Simulation summary

A-lanthana, N-on-O substitution neighboring an Al-on-La substitution by r2SCAN (remark: the host may rearrange around Al_La–N_O(+7); Al_La–N_O(+7) may not be converged; Al_La–N_O(+5) may not be converged) → E(7+/5+) - E_VBM -0.21 eV
monoclinic zirconium dioxide (P2₁/c), Se-on-O substitution, Wyckoff position 4e at (0.43, 0.17, 0.66) by HSE06 (remark: further charges may be stable) → E(4+/2+) - E_VBM 1.74 eV, E_CBM - E(4+/2+) 3.52 eV, E(2+/0) - E_VBM 2.38 eV, E_CBM - E(2+/0) 2.87 eV